Calculated properties

According to r2SCAN, O2 Te1 Y2 [P-3m1, No. 164] has a unit-cell volume of 95.05 Å³, a number of formula units Z of 1 and a volume per atom of 19.01 Å³.
According to MACE-MPA-0 (machine-learned potential), HfMo2 [Fd-3m] has a unit-cell volume (24 atoms) of 430.2 Å³.
According to r2SCAN, NaTh2ScBi4 [R-3m] has a unit-cell volume (hexagonal axes, 24 atoms) of 798.5 Å³ and a volume per atom of 33.27 Å³.
At the r2SCAN level, ordered Cd0.25Zn0.75Se0.25Te0.5S0.25 [Pm, No. 6] shows a unit-cell volume of 209.9 Å³ and a number of atoms in the cell of 8.